Calculated properties

When AuCsS (#63) is calculated with r2SCAN+rVV10, the entropy of lattice vibrations at 50 K is 37.2 J/(mol K), the entropy of lattice vibrations at 100 K is 71.4 J/(mol K), the entropy of lattice vibrations at 200 K is 114.6 J/(mol K), the entropy of lattice vibrations at 298 K is 142.2 J/(mol K), the entropy of lattice vibrations at 600 K is 193.2 J/(mol K) and the entropy of lattice vibrations at 1000 K is 231.0 J/(mol K).
When Na(H3PO4)(HSO4) (P21) is calculated with r2SCAN+rVV10, the entropy of lattice vibrations at 50 K is 22 J/(mol K), the entropy of lattice vibrations at 100 K is 70 J/(mol K), the entropy of lattice vibrations at 200 K is 154 J/(mol K), the entropy of lattice vibrations at 298 K is 224 J/(mol K), the entropy of lattice vibrations at 600 K is 393 J/(mol K) and the entropy of lattice vibrations at 1000 K is 548 J/(mol K).
When CuBa2O2Cl (#166) is calculated with DFT (r2SCAN), the entropy of lattice vibrations at 50 K is 31.2 J/(mol K), the entropy of lattice vibrations at 100 K is 81.0 J/(mol K), the entropy of lattice vibrations at 200 K is 155.4 J/(mol K), the entropy of lattice vibrations at 298 K is 207.0 J/(mol K), the entropy of lattice vibrations at 600 K is 304.8 J/(mol K) and the entropy of lattice vibrations at 1000 K is 379.8 J/(mol K).
We ran r2SCAN+rVV10 on SnAl2Te (#122) and found that its entropy of lattice vibrations at 50 K is 21.2 J/(mol K), its entropy of lattice vibrations at 100 K is 52.8 J/(mol K), its entropy of lattice vibrations at 200 K is 103.2 J/(mol K), its entropy of lattice vibrations at 298 K is 138.4 J/(mol K), its entropy of lattice vibrations at 600 K is 204.8 J/(mol K) and its entropy of lattice vibrations at 1000 K is 255.2 J/(mol K).
We ran DFT (r2SCAN) on GaRuMoLi (#216) and found that its entropy of lattice vibrations at 50 K is 5.2 J/(mol K), its entropy of lattice vibrations at 100 K is 25.6 J/(mol K), its entropy of lattice vibrations at 200 K is 68.0 J/(mol K), its entropy of lattice vibrations at 298 K is 100.8 J/(mol K), its entropy of lattice vibrations at 600 K is 165.2 J/(mol K) and its entropy of lattice vibrations at 1000 K is 215.2 J/(mol K).
When gallium antimonate (GaSbO4) (#109) is calculated with DFT (r2SCAN), the entropy of lattice vibrations at 50 K is 3.6 J/(mol K), the entropy of lattice vibrations at 100 K is 18.6 J/(mol K), the entropy of lattice vibrations at 200 K is 58.8 J/(mol K), the entropy of lattice vibrations at 298 K is 96.6 J/(mol K), the entropy of lattice vibrations at 600 K is 183.0 J/(mol K) and the entropy of lattice vibrations at 1000 K is 255.0 J/(mol K).
We ran DFT (r2SCAN) on LiNbO3-type zinc metastannate (ZnSnO3) and found that its entropy of lattice vibrations at 50 K is 5.5 J/(mol K), its entropy of lattice vibrations at 100 K is 24.0 J/(mol K), its entropy of lattice vibrations at 200 K is 64.5 J/(mol K), its entropy of lattice vibrations at 298 K is 99.5 J/(mol K), its entropy of lattice vibrations at 600 K is 175.0 J/(mol K) and its entropy of lattice vibrations at 1000 K is 236.0 J/(mol K).
When CdZnSi2As4 (I-4) is calculated with DFT (r2SCAN), the entropy of lattice vibrations at 50 K is 30.4 J/(mol K), the entropy of lattice vibrations at 100 K is 86.4 J/(mol K), the entropy of lattice vibrations at 200 K is 181.6 J/(mol K), the entropy of lattice vibrations at 298 K is 250.4 J/(mol K), the entropy of lattice vibrations at 600 K is 382.4 J/(mol K) and the entropy of lattice vibrations at 1000 K is 483.2 J/(mol K).
We ran DFT (r2SCAN) on ilmenite-type lithium niobate (LiNbO3) and found that its entropy of lattice vibrations at 50 K is 4.5 J/(mol K), its entropy of lattice vibrations at 100 K is 20.0 J/(mol K), its entropy of lattice vibrations at 200 K is 58.0 J/(mol K), its entropy of lattice vibrations at 298 K is 92.0 J/(mol K), its entropy of lattice vibrations at 600 K is 166.5 J/(mol K) and its entropy of lattice vibrations at 1000 K is 227.0 J/(mol K). In the lab, LiNbO3 (hexagonal, R3c) shows a standard entropy of 85.4 J/(mol K) (298 K).
We ran DFT (r2SCAN) on Zn6Ni7Ge2 (#227) and found that its entropy of lattice vibrations at 50 K is 39 J/(mol K), its entropy of lattice vibrations at 100 K is 148 J/(mol K), its entropy of lattice vibrations at 200 K is 346 J/(mol K), its entropy of lattice vibrations at 298 K is 482 J/(mol K), its entropy of lattice vibrations at 600 K is 734 J/(mol K) and its entropy of lattice vibrations at 1000 K is 924 J/(mol K).
When Ag2MnSnTe4 (I-42m) is calculated with r2SCAN+rVV10, the entropy of lattice vibrations at 50 K is 85.6 J/(mol K), the entropy of lattice vibrations at 100 K is 177.6 J/(mol K), the entropy of lattice vibrations at 200 K is 299.2 J/(mol K), the entropy of lattice vibrations at 298 K is 376.0 J/(mol K), the entropy of lattice vibrations at 600 K is 513.6 J/(mol K) and the entropy of lattice vibrations at 1000 K is 615.2 J/(mol K).
We ran DFT (r2SCAN) on CrVO4-type indium phosphate (InPO4) and found that its entropy of lattice vibrations at 50 K is 6.6 J/(mol K), its entropy of lattice vibrations at 100 K is 24.6 J/(mol K), its entropy of lattice vibrations at 200 K is 64.8 J/(mol K), its entropy of lattice vibrations at 298 K is 100.2 J/(mol K), its entropy of lattice vibrations at 600 K is 180.6 J/(mol K) and its entropy of lattice vibrations at 1000 K is 250.2 J/(mol K).
When Ba3Mo2O9 (R-3c) is calculated with DFT (r2SCAN), the entropy of lattice vibrations at 50 K is 46 J/(mol K), the entropy of lattice vibrations at 100 K is 125 J/(mol K), the entropy of lattice vibrations at 200 K is 256 J/(mol K), the entropy of lattice vibrations at 298 K is 357 J/(mol K), the entropy of lattice vibrations at 600 K is 570 J/(mol K) and the entropy of lattice vibrations at 1000 K is 741 J/(mol K).
We ran r2SCAN+rVV10 on Al2CuAgTe4 (#121) and found that its entropy of lattice vibrations at 50 K is 56.0 J/(mol K), its entropy of lattice vibrations at 100 K is 130.4 J/(mol K), its entropy of lattice vibrations at 200 K is 240.0 J/(mol K), its entropy of lattice vibrations at 298 K is 313.6 J/(mol K), its entropy of lattice vibrations at 600 K is 448.0 J/(mol K) and its entropy of lattice vibrations at 1000 K is 549.6 J/(mol K).
We ran DFT (r2SCAN) on ThRh2Si2 (I4/mmm) and found that its entropy of lattice vibrations at 50 K is 12.0 J/(mol K), its entropy of lattice vibrations at 100 K is 44.0 J/(mol K), its entropy of lattice vibrations at 200 K is 102.5 J/(mol K), its entropy of lattice vibrations at 298 K is 145.5 J/(mol K), its entropy of lattice vibrations at 600 K is 228.0 J/(mol K) and its entropy of lattice vibrations at 1000 K is 291.0 J/(mol K).
When Mg2Na2P3O9N (#198) is calculated with DFT (r2SCAN), the entropy of lattice vibrations at 50 K is 15 J/(mol K), the entropy of lattice vibrations at 100 K is 63 J/(mol K), the entropy of lattice vibrations at 200 K is 173 J/(mol K), the entropy of lattice vibrations at 298 K is 272 J/(mol K), the entropy of lattice vibrations at 600 K is 502 J/(mol K) and the entropy of lattice vibrations at 1000 K is 699 J/(mol K).
We ran r2SCAN+rVV10 on Cs3Ho2Br9 (R-3c) and found that its entropy of lattice vibrations at 50 K is 181 J/(mol K), its entropy of lattice vibrations at 100 K is 363 J/(mol K), its entropy of lattice vibrations at 200 K is 584 J/(mol K), its entropy of lattice vibrations at 298 K is 720 J/(mol K), its entropy of lattice vibrations at 600 K is 960 J/(mol K) and its entropy of lattice vibrations at 1000 K is 1138 J/(mol K).
When In2ZnCu2S5 (#8) is calculated with DFT (r2SCAN), the entropy of lattice vibrations at 50 K is 44 J/(mol K), the entropy of lattice vibrations at 100 K is 117 J/(mol K), the entropy of lattice vibrations at 200 K is 239 J/(mol K), the entropy of lattice vibrations at 298 K is 326 J/(mol K), the entropy of lattice vibrations at 600 K is 492 J/(mol K) and the entropy of lattice vibrations at 1000 K is 618 J/(mol K).
When Pd3Ta2S8 (#55) is calculated with DFT (r2SCAN), the entropy of lattice vibrations at 50 K is 32 J/(mol K), the entropy of lattice vibrations at 100 K is 101 J/(mol K), the entropy of lattice vibrations at 200 K is 240 J/(mol K), the entropy of lattice vibrations at 298 K is 348 J/(mol K), the entropy of lattice vibrations at 600 K is 560 J/(mol K) and the entropy of lattice vibrations at 1000 K is 722 J/(mol K).
When ZnCuBa2O2Se2 (#156) is calculated with DFT (r2SCAN), the entropy of lattice vibrations at 50 K is 41.6 J/(mol K), the entropy of lattice vibrations at 100 K is 112.0 J/(mol K), the entropy of lattice vibrations at 200 K is 216.8 J/(mol K), the entropy of lattice vibrations at 298 K is 287.2 J/(mol K), the entropy of lattice vibrations at 600 K is 420.8 J/(mol K) and the entropy of lattice vibrations at 1000 K is 521.6 J/(mol K).
We ran DFT (r2SCAN) on Ba2IrO4 (I41/acd) and found that its entropy of lattice vibrations at 50 K is 18.9 J/(mol K), its entropy of lattice vibrations at 100 K is 60.9 J/(mol K), its entropy of lattice vibrations at 200 K is 136.5 J/(mol K), its entropy of lattice vibrations at 298 K is 192.5 J/(mol K), its entropy of lattice vibrations at 600 K is 304.5 J/(mol K) and its entropy of lattice vibrations at 1000 K is 391.3 J/(mol K).
When Ga2MnTeO8 (#65) is calculated with r2SCAN+U, the entropy of lattice vibrations at 50 K is 6 J/(mol K), the entropy of lattice vibrations at 100 K is 34 J/(mol K), the entropy of lattice vibrations at 200 K is 112 J/(mol K), the entropy of lattice vibrations at 298 K is 186 J/(mol K), the entropy of lattice vibrations at 600 K is 358 J/(mol K) and the entropy of lattice vibrations at 1000 K is 502 J/(mol K).
We ran DFT (r2SCAN) on Sr2H3I (#164) and found that its entropy of lattice vibrations at 50 K is 24.6 J/(mol K), its entropy of lattice vibrations at 100 K is 63.0 J/(mol K), its entropy of lattice vibrations at 200 K is 113.4 J/(mol K), its entropy of lattice vibrations at 298 K is 150.0 J/(mol K), its entropy of lattice vibrations at 600 K is 231.6 J/(mol K) and its entropy of lattice vibrations at 1000 K is 301.2 J/(mol K).
We ran r2SCAN+U on Sc2MnTeO8 (#65) and found that its entropy of lattice vibrations at 50 K is 6 J/(mol K), its entropy of lattice vibrations at 100 K is 34 J/(mol K), its entropy of lattice vibrations at 200 K is 113 J/(mol K), its entropy of lattice vibrations at 298 K is 188 J/(mol K), its entropy of lattice vibrations at 600 K is 364 J/(mol K) and its entropy of lattice vibrations at 1000 K is 508 J/(mol K).